## SrTaCu2As3 (P2221)
r2SCAN results
total spin moment: 0.00 μB per formula unit